Computed values

According to GGA-PBEsol, Zr4Si2CN [P-3m1, no. 164] has a cell volume V of 123.6 Å³ and a number of atoms in the cell of 8.
At the r²SCAN level, NdNiIn [P-62m] shows a volume of the unit cell (Z = 3) of 192.5 Å³.
At the GGA-PBEsol level, SrScS2 [P4/mmm, no. 123] shows a cell volume V of 86.10 Å³, a number of atoms in the cell of 4 and a volume per atom of 21.52 Å³.
According to GGA-PBEsol, Ti5In2O2 [Imma] has a cell volume V (Z = 4) of 554.8 Å³.
At the RPBE level, TiMoCoNi [F-43m, no. 216] shows a conventional cell volume (16 atoms) of 213.5 Å³.
According to r²SCAN, Si2C3 [I-4m2, no. 119] has a cell volume (Z = 4) of 188.3 Å³.
According to r²SCAN+SOC, NbTi2InB [P4/mmm, no. 123] has a volume of the unit cell of 81.99 Å³ and a number of atoms in the cell of 5.
According to GGA-PBEsol, MoAg [Pmma, no. 51] has a cell volume of 63.07 Å³ and a number of formula units Z of 2.
At the r²SCAN level, MgIr2Al [Fm-3m, no. 225] shows a unit cell volume (Z = 4) of 222.2 Å³.
At the r²SCAN level, Ni5Cd2GeB2 [P4/mbm, no. 127] shows a volume of the unit cell of 229.2 Å³ and a number of atoms in the cell of 20.
According to r²SCAN+rVV10, Au2TlBi2 [P4/nmm, no. 129] has a unit cell volume (10 atoms) of 275.9 Å³ and a volume per atom of 27.59 Å³.
According to HSE, BaTiO3 [R-3, no. 148] has a unit cell volume (hexagonal axes, Z = 6) of 429.9 Å³.
According to EAM (force field), FePtPdNi [Cmmm, no. 65] has a cell volume (Z = 4) of 205.4 Å³.
According to PET-OMAD-S (machine-learned potential), ordered ZnSe0.5Te0.5 [P3m1, no. 156] has a unit cell volume (4 atoms) of 100.7 Å³ and a volume per atom of 25.18 Å³.
According to PET-MAD-S 1.6 (machine-learned potential), NbVP2 [Imm2, no. 44] has a unit cell volume of 117.2 Å³ and a number of atoms in the cell of 8.
According to r²SCAN, double perovskite Ba2YSbO6 has a conventional cell volume of 600.0 Å³ and a number of formula units Z of 4.
At the r²SCAN+rVV10 level, Li(CF4)3(PF6) [R3, no. 146] shows a unit cell volume (hexagonal axes, Z = 3) of 870.8 Å³.
According to r²SCAN, RhBO3 [R-3c, no. 167] has a unit cell volume (hexagonal axes) of 270.3 Å³, a number of atoms in the cell of 30 and a volume per atom of 9.010 Å³.
According to GGA-PBE, NaHSO4 [P21/c] has a volume of the conventional unit cell (28 atoms) of 349.8 Å³.
According to r²SCAN+rVV10, PbHgNpCl6 [P-31c, no. 163] has a volume of the unit cell (Z = 2) of 632.2 Å³.
According to GGA-PBEsol, Li2CdSnGe2 [R3m, no. 160] has a unit cell volume (hexagonal axes, 18 atoms) of 374.0 Å³ and a volume per atom of 20.78 Å³.
According to r²SCAN, Cs2PdO2 [Immm] has a unit-cell volume (Z = 2) of 204.6 Å³.
According to PET-OMat-S (machine-learned potential), Hf6TiMnPd4 [I4mm, no. 107] (remark: not the ground state) has a cell volume (Z = 2) of 438.6 Å³.
According to GGA-PBEsol, SrPt4Ag [F-43m, no. 216] has a cell volume of 433.6 Å³ and a number of atoms in the cell of 24.